{"compound": "orthorhombic cadmium metatantalate (CdTa2O6)", "space_group": "Imm2", "method": "r²SCAN", "unit cell volume [Å³]": 231.1, "number of atoms in the cell": 18}
{"compound": "tetragonal Sr3Sc2O5Br2", "space_group": "I4/mmm", "method": "r²SCAN+rVV10", "unit cell volume [Å³]": 418.3, "number of formula units Z": 2, "volume per atom [Å³]": 17.43}
{"compound": "hexagonal NbAu2", "space_group": "P6/mmm", "method": "HSE", "volume of the unit cell [Å³]": 51.19, "number of formula units Z": 1}
{"compound": "rhombohedral ScHf2Nb2N4", "space_group": "R-3m", "method": "r²SCAN", "cell volume (hexagonal axes, Z = 3) [Å³]": 330.5}